Simulation summary

At the r2SCAN+rVV10 level, zinc(II) chloride (P3_121, No. 152) (anion: Cl) shows a ΔE_hydrolysis (to HCl) of 0.22 eV per H₂O.